Computed values

orthorhombic MgNiSb in Pnma by r2SCAN meta-GGA → energy above hull (E_hull) 108 meV atom⁻¹, cohesive energy 3.30 eV/atom, electronic density of states at the Fermi level N(E_F) 0.47 per eV per atom, γ_band 3.30 mJ/(mol K²), D_calc 6.24 g cm⁻³, ΔH_f (incl. SOC) -0.329 eV/atom
rhombohedral CeCs2F12V3 in R-3m by r2SCAN+U → energy above hull (E_hull) 40 meV atom⁻¹, electronic density of states at the Fermi level N(E_F) 0.12 per eV per atom, γ_band 5.0 mJ/(mol K²), D_calc 4.26 g cm⁻³
tetragonal InRh2V in I4/mmm by r2SCAN meta-GGA → energy above hull (E_hull) 54 meV atom⁻¹, cohesive energy 4.91 eV/atom, electronic density of states at the Fermi level N(E_F) 0.54 per eV per atom, γ_band 5.12 mJ/(mol K²), D_calc 10.22 g cm⁻³
Heusler MnRu2Si in Fm-3m by r2SCAN meta-GGA → phonon entropy at 50 K 3.6 J/(mol K), phonon entropy at 100 K 22.4 J/(mol K), phonon entropy at 200 K 66.4 J/(mol K), phonon entropy at 298 K 100.0 J/(mol K), phonon entropy at 600 K 166.0 J/(mol K), phonon entropy at 1000 K 216.0 J/(mol K)
Ba2Cu6P5 in I4/mmm by r2SCAN meta-GGA → energy above hull (E_hull) 30 meV atom⁻¹, cohesive energy 3.94 eV/atom, electronic density of states at the Fermi level N(E_F) 0.45 per eV per atom, γ_band 13.8 mJ/(mol K²), D_calc 5.76 g cm⁻³
tetragonal RhW in P4/mmm by PET-OMAD-S (machine-learned potential) → lowest zone-center optical phonon frequency (negative if imaginary) 136.4 cm^-1, average linear thermal expansion coefficient at 300 K 7.935 ×10⁻⁶ K⁻¹, in-plane (⊥ c) coefficient of linear thermal expansion at 300 K 8.096 ×10⁻⁶ K⁻¹, linear thermal expansivity along c at 300 K 7.614 ×10⁻⁶ K⁻¹, heat-capacity-weighted average of the mode Grüneisen parameters at 300 K 2.380, C_p(300 K) 48.42 J/(mol K)
tetragonal Mn2B (dimanganese boride) in I4/mcm, (100) biaxial strain, ε = -1% by PBEsol+DMFT → linear specific heat coefficient γ 6.657 mJ/(mol K²) [measured: unstrained Mn2B (phase not stated): Sommerfeld coefficient 13.761 mJ/(mol K²)]
triclinic AuSO4 (gold(II) sulfate) in P-1 by r2SCAN+rVV10 → phonon entropy at 50 K 21.0 J/(mol K), phonon entropy at 100 K 46.8 J/(mol K), phonon entropy at 200 K 90.6 J/(mol K), phonon entropy at 298 K 126.6 J/(mol K), phonon entropy at 600 K 207.0 J/(mol K), phonon entropy at 1000 K 276.6 J/(mol K)
orthorhombic Al3Pd2Sr in Cmcm by r2SCAN meta-GGA → energy above hull (E_hull) 6 meV atom⁻¹, cohesive energy 4.21 eV/atom, electronic density of states at the Fermi level N(E_F) 0.41 per eV per atom, γ_band 5.82 mJ/(mol K²), D_calc 5.43 g cm⁻³
rhombohedral LaO2Rb in R-3m by r2SCAN meta-GGA → phonon entropy at 50 K 15.6 J/(mol K), phonon entropy at 100 K 44.4 J/(mol K), phonon entropy at 200 K 92.4 J/(mol K), phonon entropy at 298 K 127.2 J/(mol K), phonon entropy at 600 K 193.2 J/(mol K), phonon entropy at 1000 K 243.6 J/(mol K)
otavite (CdCO3) in R-3c, at 4.5 GPa by DFT (PBEsol) → lowest zone-center optical phonon frequency (negative if imaginary) 67.33 cm^-1, average linear thermal expansion coefficient at 300 K 5.811 ×10⁻⁶ K⁻¹, heat-capacity-weighted average of the mode Grüneisen parameters at 300 K 0.817, C_p(300 K) 80.50 J/(mol K), standard entropy at 298.15 K 95.00 J/(mol K) [measured: CdCO3 (R-3c) at ambient pressure: heat capacity 82 J/(mol K) (298 K), standard entropy 105 J/(mol K) (298 K); CdCO3 (calcite type, R-3c) at ambient pressure: linear thermal expansion coefficient -2.13 10⁻⁶/K (in the basal plane, 298 K)]
tetragonal Bi2FePtZr2 in I-42d by r2SCAN meta-GGA → constant-volume heat capacity (Cv, 50 K) 50.4 J/(mol K), constant-volume heat capacity (Cv, 100 K) 103.2 J/(mol K), constant-volume heat capacity (Cv, 200 K) 135.0 J/(mol K), constant-volume heat capacity (Cv, 298 K) 142.8 J/(mol K), constant-volume heat capacity (Cv, 600 K) 147.6 J/(mol K), constant-volume heat capacity (Cv, 1000 K) 148.8 J/(mol K)
orthorhombic FeV14W in Cmmm by r2SCAN meta-GGA → energy above hull (E_hull) 17 meV atom⁻¹, cohesive energy 4.90 eV/atom, electronic density of states at the Fermi level N(E_F) 1.25 per eV per atom, γ_band 47.0 mJ/(mol K²), D_calc 7.45 g cm⁻³, ΔH_f (incl. SOC) -0.021 eV/atom
MgRhN in P42/mmc by PBEsol+DMFT → linear specific heat coefficient γ 2.886 mJ/(mol K²)
orthorhombic Ag5AuZn6 in Cmmm by r2SCAN meta-GGA → energy above hull (E_hull) 15 meV atom⁻¹, cohesive energy 2.29 eV/atom, electronic density of states at the Fermi level N(E_F) 0.23 per eV per atom, γ_band 6.6 mJ/(mol K²), D_calc 10.07 g cm⁻³, ΔH_f (incl. SOC) -0.076 eV/atom
a-Sn22.1In7.5Ga6O64.4 by r2SCAN+rVV10 (remark: a learned potential made the glass) → lattice vibrational entropy at 300 K 2.39 k_B per atom, ZPE 67.8 meV atom⁻¹